Computed values

chalcopyrite-ordered InGaAs2 by r²SCAN+rVV10 → energy separation ΔE to the next valence band 0.00 eV
SnNb3S6 (P6322, No. 182) by PBEsol + spin-orbit coupling → intrinsic resistivity at 300 K 55.0 uOhm cm
Ba8Bi3PI4 (R-3m) by r²SCAN+rVV10 → ⟨q_Bader⟩(Ba) 1.34 e, ⟨q_Bader⟩(Bi) -1.79 e, ⟨q_Bader⟩(P) -1.94 e, ⟨q_Bader⟩(I) -0.84 e
AgScS2 (R-3m) by DFT-r2SCAN → d_NN(Ag–S) 2.35 Å, d_NN(Sc–S) 2.58 Å
B11 TiAg (P4/nmm, No. 129) by vdW-DF-cx → density of states N(E) averaged over approximately E_F ± 0.4 eV 0.604 states/eV per atom
Ag3Sn2Ge3P6 (I-43m), interstitial H, in the growth that favours it most by r²SCAN with HSE06 band edges → formation energy (E_F = E_g/2) 1.74 eV
CsCl-type LaIn (Pm-3m, No. 221) by DFT-PBEsol → density of states N(E) averaged over approximately E_F ± 0.4 eV 0.741 states/eV per atom, Voigt–Reuss–Hill shear modulus 21.26 GPa, polycrystalline Young's modulus (Hill) 56.44 GPa, second-order elastic constant C11 64.66 GPa, second-order elastic constant C12 49.42 GPa, second-order elastic constant C44 40.96 GPa
BaMoPO6 (P312, No. 149) by DFT-r2SCAN → incompressibility 118 GPa
RbMn(CO3)2 (P-1, No. 2) by r²SCAN+U → absolute value of eQV_zz/h at the manganese nucleus 26.9 MHz, maximum manganese nuclear quadrupole resonance (NQR) frequency 8.02 MHz, EFG V_zz (C) 2.88 ×10²¹ V/m², EFG asymmetry parameter η at the C site 0.34
MnSn5Se6 (C2/m, No. 12) by r²SCAN+rVV10 → band-gap shift per unit pressure -61.4 meV/GPa, calculated band gap volume deformation potential 3.18 eV, calculated V(∂E_g^dir/∂V) 3.34 eV, d ln M/d ln V 0.11, hydrostatic bulk modulus 51.8 GPa
SnB4O7 (Pmn21), In on Sn's site by r²SCAN with HSE06 band edges → FWHM at room temperature of the luminescence from electron capture by a centre of charge 0 0.77 eV
Pt8Ge (I4/mmm, No. 139) by DFT-r2SCAN → CIE L* 85, CIELAB a* (+ red, − green) 0.00, colour coordinate b* 1, CIE 1976 a,b chroma 1